Calculated properties

Ga$_2$Al$_2$BAs$_5$ (No. 160) by PET-OMat-S (machine-learned potential) → unit cell volume (hexagonal axes) 651.9 Å³, number of formula units Z 3